DFT results

Calculations on SnCu2BaSeS3(010) in P1 (top layer half a layer of Ba, then S, from the bulk band edges) with hybrid DFT (HSE06) yield a surface ionization energy of 4.06 eV. With r²SCAN+rVV10, we obtain for the (110) facet of MgS (magnesium sulfide) in F-43m a surface ionization energy of 6.62 eV. With DFT (r2SCAN), we obtain for the (010) facet of Mg2CdS3 (magnesium cadmium sulfide) in Fdd2 a surface ionization energy of 6.61 eV. With DFT (r2SCAN), we obtain for the (01-12) surface of Sc2(CN2)3 in R-3c a surface ionization energy of 6.62 eV. When ZnS (phase not stated) is measured, the surface ionisation energy is 7.5 eV. With hybrid DFT (HSE06), we obtain for the (10-10) surface of 8H-ZnS in P63mc (ending in half a plane of Zn2S2 over Zn3S3, from the bulk band edges) a surface ionization energy of 7.03 eV. With hybrid DFT (HSE06), we obtain for the (001) surface of Al2AsP in I-42d (ending in half a plane of Al over AsP, from the bulk band edges) a surface ionization energy of 5.85 eV. Calculations on the (112) facet of LuTaO4 (lutetium tantalum oxide) in I41/a (top layer O, then 2 O, from the bulk band edges) with hybrid DFT (HSE06) yield a surface ionization energy of 8.71 eV. Calculations on the (100) facet of LiO3 (lithium oxide) in Imm2 (5.4 Å thin film) with hybrid DFT (HSE06) yield a surface ionization energy of 6.38 eV. Calculations on SmK2P2S7(001) in C2 (top layer K, then S, from the bulk band edges) with hybrid DFT (HSE06) (remark: 4f levels left out) yield a surface ionization energy of 5.44 eV. Calculations on the (101) facet of Ba3Y2O6 (barium yttrium oxide) in I4/mmm (top layer O, then Y, from the bulk band edges) with DFT (r2SCAN) yield a surface ionization energy of 3.99 eV. With mBEEF, we obtain for cubic MgO2(110) (6.8 Å thin film) a surface ionization energy of 5.63 eV. Calculations on the (01-12) facet of Ca2MgHgS4 (calcium magnesium mercury sulfide) in P-3m1 with DFT (r2SCAN) yield a surface ionization energy of 5.52 eV. Calculations on the (010) facet of HgZnS2 (mercury zinc sulfide) in Pna21 (15.9 Å thin film) with hybrid DFT (HSE06) yield a surface ionization energy of 6.42 eV. Calculations on TeO2(100) in C2/c (top layer O, then Te, from the bulk band edges) with r²SCAN+rVV10 yield a surface ionization energy of 7.09 eV. Calculations on SnBe2GeP4(110) in I-4 (top layer P, then BeGe, from the bulk band edges) with DFT (r2SCAN) yield a surface ionization energy of 5.57 eV. With vdW-DF2, we obtain for the (100) facet of CsCu5Se3 (cesium copper selenide) in Pmma (5.0 Å thin film) a surface ionization energy of 4.24 eV.